DFT results

With LDA, we obtain for AuC₂GaO₆ (R3̄) a unit cell volume (hexagonal axes, 30 atoms) of 310.4 Å³ and a volume per atom of 10.35 Å³.
With vdW-DF3-opt2, we obtain for SnMo2O8 (C2/m) a cell volume of 308.7 Å³ and a number of formula units Z of 2.
With HSE06, we obtain for HgMg₃S₃Se (Amm2) a conventional cell volume (16 atoms) of 388.8 Å³.
Calculations on the cesium lithium telluride CsLiTe (P6̄m2) with r²SCAN yield a unit cell volume of 113.6 Å³ and a number of atoms in the cell of 3.
Calculations on AsCsF₄O (P2₁/c) with r2SCAN+rVV10 yield a unit cell volume of 450.0 Å³ and a number of formula units Z of 4.
Calculations on the calcium silver gold phosphide Ca₄Ag₃AuP₄ (Imm2) with r²SCAN yield a cell volume of 499.7 Å³ and a number of formula units Z of 2.
Calculations on NbMoO4 (I41md) with r2SCAN+U yield a conventional cell volume of 288.5 Å³ and a number of formula units Z of 4.
Calculations on the indium tantalum selenide InTaSe₂ (P6̄m2) with r2SCAN+rVV10 yield a unit-cell volume of 93.64 Å³ and a number of atoms in the cell of 4.
With PET-OMAD-S+D3(BJ) (machine-learned potential), we obtain for the osmium germanide OsGe (P2₁3) a cell volume V of 112.2 Å³ and a number of atoms in the cell of 8.
Calculations on MgTe (magnesium telluride) (P4₂/mnm) with PBEsol0 yield a volume of the unit cell (Z = 4) of 275.7 Å³.
With r²SCAN, we obtain for BaAl₅ intermetallic (P6/mmm) a unit cell volume (6 atoms) of 130.6 Å³.
With PBE, we obtain for the indium zirconium fluoride In₂ZrF₆ (P4₂/m) a conventional cell volume of 520.7 Å³, a number of atoms in the cell of 18 and a volume per atom of 28.93 Å³.
Calculations on CoAuAgSn₂ intermetallic (P3m1) with PBEsol yield a volume of the unit cell of 93.01 Å³ and a number of formula units Z of 1.
Calculations on CSi₅ (P6̄m2) with Tersoff (force field) yield a cell volume (Z = 2) of 196.0 Å³ and a volume per atom of 16.33 Å³.
With PBEsol, we obtain for NiO (nickel monoxide) (R3̄m) a cell volume (hexagonal axes) of 52.46 Å³, a number of formula units Z of 3 and a volume per atom of 8.743 Å³.
Calculations on the nickel indium antimonide Ni₂In₂Sb (P3̄m1) with r²SCAN yield a unit cell volume (5 atoms) of 90.17 Å³.
Calculations on α-germanium monotelluride with PBEsol yield a volume of the conventional unit cell (hexagonal axes) of 157.3 Å³, a number of atoms in the cell of 6 and a volume per atom of 26.22 Å³.
With PBEsol, we obtain for AsCl₃H₄Pb (R3) a cell volume V (hexagonal axes) of 540.1 Å³ and a number of formula units Z of 3.
With SevenNet-l3i5 (machine-learned potential), we obtain for LiAu3 (Pm-3m) a volume of the conventional unit cell of 67.65 Å³, a number of atoms in the cell of 4 and a volume per atom of 16.91 Å³.
With MACE-MPA-0 (machine-learned potential), we obtain for BaZn2O3 (Immm) a volume of the conventional unit cell of 167.2 Å³ and a number of formula units Z of 2.
Calculations on AlBP₂ (R3m) with PBEsol yield a cell volume (hexagonal axes) of 190.4 Å³, a number of atoms in the cell of 12 and a volume per atom of 15.86 Å³.
With r2SCAN+rVV10, we obtain for the scandium titanium nitride Sc₂Ti₃N₄ (P3̄m1) a unit cell volume (9 atoms) of 100.3 Å³.
Calculations on octafluoronaphthalene (C₁₀F₈) with r2SCAN+D3(BJ) yield a unit cell volume of 432.3 Å³ and a number of formula units Z of 2.
Calculations on CuGaSe2 (P42/m) with LDA yield a unit cell volume (8 atoms) of 192.8 Å³ and a volume per atom of 24.10 Å³.